Computed values

Compound, Symmetry, Case, Functional, Remark, Result
ilmenite-type ZnTiO3, -, -, r2SCAN, -, magnetization M 0.00 Bohr magnetons per atom
IrAsS, Pca21, -, r²SCAN + spin-orbit coupling, -, "σa/τ (undoped, 900 K) 0.00044 ×10¹⁸ per Ω m s; intrinsic σ/τ along b at 900 K 0.00046 ×10¹⁸ per Ω m s; intrinsic σ/τ along c at 900 K 0.00048 ×10¹⁸ per Ω m s"
Ca5Cd, C2/m, -, PET-OMat-S (machine-learned potential), -, formation energy from the elements -0.10 eV atom⁻¹
cubic C(110)/RbIO3(11-20) heterointerface, -, -, r²SCAN+rVV10 with HSE06 band edges, -, valence-band edge of C above that of RbIO3 -0.131 eV; conduction-band edge of C above that of RbIO3 1.59 eV
Au3Tl2Te2, I213, -, G0W0@r²SCAN, -, G0W0 electron lifetime at 2 eV 6.1 fs; mean free path for inelastic scattering of 2 eV electrons at the G0W0 level 2.2 nm; mean free path for inelastic scattering of 5 eV electrons at the G0W0 level 1.21 nm; inelastic lifetime τ of 2 eV holes in the G0W0 approximation 21.2 fs; G0W0 hole inelastic mean free path at 2 eV 5.8 nm
Ni3Pd3Pt, R-3, -, r2SCAN, -, Ni-site Vzz 1.29 ×10²¹ V/m²; modulus of the nickel nuclear quadrupole coupling e²Qq/h 5.05 MHz; maximum nickel nuclear quadrupole resonance (NQR) frequency 2.64 MHz; Pd-site Vzz 1.06 ×10²¹ V/m²
PdIr2F9, P321, temperature: 300, "Boltzmann equation in PET-OMat, on a structure that the potential relaxed and DFT didn't", without scattering by electrons or spins, "isotropic average of the lattice thermal conductivity κl at 300 K from MLP-based BTE calculations 2.24 W/(m·K); largest principal value of the lattice thermal conductivity tensor at 300 K (machine learning interatomic potential, phonon BTE) 3.04 W/(m·K); phonon thermal conductivity κph in the direction where it is lowest, from the Boltzmann equation with an ML potential at 300 K 1.84 W/(m·K); lattice thermal conductivity anisotropy ratio κ_max/κ_min at 300 K (BTE, machine-learned potential) 1.65; average isotopically pure lattice thermal conductivity at 300 K (BTE, machine-learning potential) 2.24 W/(m·K); κL along a at 300 K (MLIP, BTE) 1.84 W/(m·K)"
Sn2ZnCdTe4, P3m1, +2% biaxial strain in the (0001) plane, rev-vdW-DF2, -, strain energy 4.410 meV per atom; mean in-plane normal stress in the tension-positive convention 1.033 GPa